Simulation summary

compound & space group & system & theory & V0 (LDA) [Å³/atom] & formation energy in the local density approximation [eV/atom] \\
\hline
NaPbF3 & R3c & compare: mixture & LDA & 14.80 & -2.634 \\